HSE06 run on AcCuOTe in P4/nmm finished: volume of the unit cell = 175.2 Å³, number of formula units Z = 2, volume per atom = 21.90 Å³
r²SCAN run on Bi3O3S in R-3 finished: volume of the unit cell (hexagonal axes) = 847.6 Å³, number of atoms in the cell = 42, volume per atom = 20.18 Å³